Simulation summary

Crystal & Space group & Functional & Result \\
\hline
Al$_{2}$ZnGeSe$_{6}$ & P2$_{1}$2$_{1}$2 & r²SCAN+rVV10 & cell volume (40 atoms) 980.4 Å³ \\
Cu$_{2}$LiAu & P4/mmm & LAK & conventional cell volume (4 atoms) 55.87 Å³ \\
Cd5S4Te & R3m & MACE-MPA-0 (machine-learned potential) & unit cell volume (hexagonal axes, 30 atoms) 846.2 Å³ \\
Au$_{6}$CsFrSe$_{4}$ & C2/m & DFT (PBEsol) & cell volume 719.7 Å³; number of atoms in the cell 24; volume per atom 29.99 Å³ \\
In$_{4}$Zn$_{2}$La$_{3}$ & C2/m & r2SCAN meta-GGA & cell volume 485.5 Å³; number of formula units Z 2 \\
β-SbO$_{2}$ & C2/c & r2SCAN meta-GGA & volume of the unit cell 309.1 Å³; number of atoms in the cell 24; volume per atom 12.88 Å³ \\
Sc2GeO5 & C2/c & r2SCAN meta-GGA & unit cell volume (Z = 12) 1218 Å³; volume per atom 12.69 Å³ \\
PbSi$_{9}$ & I$\bar{4}$m2 & GFN1-xTB (tight binding) & unit-cell volume (Z = 2) 473.2 Å³ \\